* C15H12Br2N2 (P-1): r2SCAN+rVV10 atomic volume 11 Å^3/atom
* SrZn2Sb2 (P-3m1), zinc self-interstitial: r2SCAN+rVV10 with HSE06 band edges (remark: further charges may be stable) (0/+) level relative to the valence band maximum 0.12 eV, (0/+) level's depth below the conduction band minimum 0.26 eV
* defect chalcopyrite ZnAl2Te4, valence-band holes: r2SCAN with spin–orbit coupling thermoelectric power (TEP) at 300 K with doping of 1e+18 per cubic centimetre 490 μV/K, thermoelectric power (TEP) at 300 K with doping of 1e+19 per cubic centimetre 300 μV/K, thermoelectric power (TEP) at 300 K with doping of 1e+20 per cubic centimetre 136 μV/K, thermoelectric power (TEP) at 300 K with doping of 1e+21 per cubic centimetre 44 μV/K
* L12 ZnPt3 (Pm-3m), on the lattice of CoPt3: PBEsol wavenumber of the lowest-lying optical phonon at the Brillouin zone centre (negative if imaginary) 122.0 cm-1